magnesium aluminum oxide [R3m]; PET-MAD-S 1.6 (machine-learned potential); unit cell volume (hexagonal axes, Z = 6): 393.6 Å³; volume per atom: 9.371 Å³
Co2 Li1 Si1 [Fm-3m]; DFT-PBEsol; unit cell volume: 157.8 Å³; number of formula units Z: 4